First-principles data

NaB2F7 (C2/c)
functional: r2SCAN+rVV10
unit cell volume (40 atoms): 533.6 Å³

Y$_{2}$NbPt$_{9}$ (No. 123)
functional: DFT-r2SCAN
cell volume V (12 atoms): 200.0 Å³

Y2Rh5Zn2In (P4/mbm)
functional: DFT-r2SCAN
cell volume V (Z = 2): 336.8 Å³

MgS$_{2}$ (No. 166)
functional: DFT-PBEsol
cell volume (hexagonal axes, 9 atoms): 182.1 Å³